DFT results

We ran r2SCAN+U on brannerite-type manganese metavanadate (No. 12) (at 300 K) and found that its lattice thermal conductivity (a) is 3.3 W/(m K), its lattice thermal conductivity (b) is 6.3 W/(m K) and its lattice thermal conductivity (c) is 3.1 W/(m K). We ran r2SCAN+rVV10 on CuPd(110)/Hf-terminated SrHfO3(010) (remark: this method failed a lab check: a work of adhesion's change between two substrates) and found that its work of separation is 1.43 J/m², its work of adhesion (at most twice the metal's surface energy) is 1.43 J/m² and its contact angle is 105 degrees. When lanthanum oxyhydroxide (LaO(OH)) (No. 11) is calculated with r2SCAN, the mean Bader charge (La) is 2.16 e, the mean Bader charge (O) is -1.35 e and the mean Bader charge (H) is 0.54 e. When NaTc3P2 (No. 12) is calculated with r2SCAN, the volume is 17.0 Å³/atom. When selenium incorporated on the arsenic sublattice in Ca3Ge2As4 (No. 14) (site 4e at 0.0 0.56 0.75, in the growth that favours it most) is calculated with r2SCAN with HSE06 band edges (remark: further charges may be stable), the formation energy with Fermi level at valence band top (charge +1) is 0.30 eV and the formation energy with Fermi level at valence band top (charge -1) is 2.34 eV. When TiVC2 (No. 166) is calculated with r2SCAN, the elastic constant (C11) is 578 GPa, the elastic constant (C12) is 143 GPa, the elastic constant (C13) is 157 GPa, the elastic constant (C33) is 567 GPa, the elastic constant (C44) is 225 GPa and the elastic constant (C14) is 18.8 GPa. We ran PBE0 on an aluminum–copper defect pair (Al(Hf)–Cu(i)) in monoclinic hafnium oxide and found that its transition level above valence band (+3/+2) is 0.58 eV, its transition level above valence band (+2/+1) is 1.29 eV, its transition level above valence band (+1/0) is 3.21 eV and its transition level above valence band (0/-2) is 5.66 eV. When potassium incorporated on the cesium sublattice in CsOH·2H2O (No. 29) (site 4a at 0.15 0.4 0.39, in the growth that favours it most) is calculated with r2SCAN with HSE06 band edges, the formation energy with Fermi level in mid gap is 0.24 eV.